HSE06 hybrid DFT run on (110) NdTlP2S7 surface (P2_1/c), S-terminated, with TlS beneath, from the bulk band edges (remark: 4f levels left out) finished: E_vac − E_CBM = 3.38 eV
r2SCAN meta-GGA run on YNiRu2C (P4/mmm) finished: real relative permittivity (n² − k²) at 633 nm = 6.8, absorptive part ε2 of the complex permittivity for 633 nm light = 21
r2SCAN meta-GGA run on RuSrO4 (I4_1/a) finished: Curie–Weiss θ = -52 K
r2SCAN meta-GGA run on Sr3Pd7Ag2 (R-3m) finished: Pd 4d orbital occupancy per atom = 9.5, occupied Pd 4d band center relative to the Fermi level = -2.44 eV, Ag 4d orbital occupancy per atom = 9.9, occupied Ag 4d band center relative to the Fermi level = -4.78 eV